the RPA on formation and cohesion (on r2SCAN's orbitals) run on tetragonal SrTiN2 (#129) finished: E_coh (RPA) = 5.36 eV/atom
r2SCANh run on hexagonal Tl3NbO4 (#173) finished: theoretical bandgap energy = 3.72 eV
r2SCAN run on tetragonal Zn2GaPN4 (#82) finished: √⟨u_c²⟩ of Zn at 298 K = 0.072 Å, u_rms,⊥c(Zn, 298 K) = 0.067 Å, √⟨u_c²⟩ of Ga at 298 K = 0.058 Å, u_rms,⊥c(Ga, 298 K) = 0.058 Å, √⟨u_c²⟩ of P at 298 K = 0.052 Å, u_rms,⊥c(P, 298 K) = 0.051 Å
r2SCAN run on Mg6RuTe2 (P-62m) finished: orbital-resolved DOS at EF for Ru 4d (eV⁻¹ per Ru atom) = 0.30, orbital-resolved DOS at EF for Te 5s (eV⁻¹ per Te atom) = 0.008, orbital-resolved DOS at EF for Te 5p (eV⁻¹ per Te atom) = 0.14
r2SCAN run on monoclinic LaAcCrN4 (#11) finished: nearest-neighbour bond length d(Cr–N) = 1.71 Å, nearest-neighbour bond length d(La–N) = 2.48 Å, nearest-neighbour bond length d(Ac–N) = 2.66 Å
r2SCAN run on monoclinic AlH2P3O10 (#14) finished: theoretical bandgap energy = 6.75 eV
r2SCAN run on monoclinic Sr2IrSn2 (#12) finished: elastic constant C11 = 67.5 GPa, elastic constant C12 = 34.3 GPa, elastic constant C13 = 36.4 GPa, elastic constant C22 = 92.8 GPa, elastic constant C23 = 39.1 GPa, elastic constant C33 = 86.6 GPa
r2SCAN+rVV10 and r2SCAN run on monoclinic ThSe3 (#11) finished: frequency ω of the strongest infrared-active mode = 144 cm-1, highest infrared intensity among the vibrational modes = 280 km/mol, total IR intensity = 561 km/mol, highest LO frequency of the IR-active modes = 287 cm-1